Computed values

Ga5Sc3O12 in Ia-3d, No. 230 was studied in hybrid DFT (HSE06), where its total spin moment equals 0.00 μB/formula unit.
CoKO2 in P4/nmm, No. 129 was studied in r2SCAN+U (remark: the magnetic order is undecided), where its total spin moment equals 0.00 μB/formula unit.
VTlS2 in Amm2, No. 38 was studied in DFT (r2SCAN), where its total spin moment equals 0.00 μB/formula unit.
FeNiBr4 in C2/m was studied in vdW-DF-cx (remark: another spin order may be lower), where its total spin moment equals 6.0 μB/formula unit.
Within DFT (r2SCAN), In2RuLi in Fm-3m, No. 225 is found to have a total spin moment of 0.00 μB/formula unit.
Within r2SCAN+rVV10, Co3USi2 in C2/m, No. 12 (remark: the magnetic order is undecided) is found to have a total spin moment of 1.01 μB/formula unit.
Ba3HgTe3 in P4/nmm was studied in r2SCAN+rVV10, where its total spin moment equals 0.00 μB/formula unit.
Within HSE06+D3, Ba2AsCl in R-3m, No. 166 is found to have a total spin moment of 0.00 μB/formula unit.